Calculated properties

crystal, symmetry, functional, conventional cell volume (Z = 2) [Å³], volume per atom [Å³]
orthorhombic RuTi3, Immm, rVV10, 127.4, 15.92